Simulation summary

Calculations on triclinic FeMgO14P4V (P1, no. 1) with r2SCAN+U yield a unit cell volume (Z = 1) of 250.7 Å³.

With r²SCAN, we obtain for orthorhombic ordered PtIn0.5Ga1.5 (Pmc21, no. 26) a unit cell volume of 203.9 Å³ and a number of atoms in the cell of 12.